Simulation summary

revPBE predicts that hcp Zn (space group P63/mmc) has an elastic constant C66 of 51.0 GPa. As measured, Zn (P63/mmc) has a C66 of 67 GPa (hcp, single crystal).